Computed values

BaZrO₃ (barium zirconium oxide) [#148] by DFT (r2SCAN) → unit cell volume (hexagonal axes, Z = 6) 491.5 Å³
Mg₆YCa₅ [#71] by DFT (r2SCAN) → unit cell volume 734.9 Å³, number of atoms in the cell 24
LiBF₄ (lithium borofluoride) [#215] by DFT (PBEsol) → unit cell volume (6 atoms) 59.23 Å³
Na3AlCSe [Ima2] by SevenNet-0+D3(BJ) (machine-learned potential) → unit cell volume (Z = 4) 439.1 Å³
Zn₂SeTe [#156] by r2SCAN+SOC → unit cell volume 307.7 Å³, number of formula units Z 3
Zn₂NiBa [#63] by DFT (r2SCAN) → unit cell volume (Z = 4) 344.3 Å³
Y₂AsN [#123] by r2SCAN+rVV10 → unit cell volume 79.35 Å³, number of atoms in the cell 4
RuW₄Ta₅ [#123] by hybrid DFT (HSE06) → unit cell volume 165.3 Å³, number of formula units Z 1